DFT results

Task: estimate the PBEsol against the same structure result for trirutile MgTa$_{2}$O$_{6}$ (compare: structure).
Answer: PBEsol energy above the lower-energy polymorph reported for this attempt 5 meV per atom

Q: What does PBEsol against the same structure give for CaF$_{2}$ [Pnma] (compare: structure)?
A: The PBEsol energy above the lower-energy polymorph reported for this attempt is 42 meV per atom.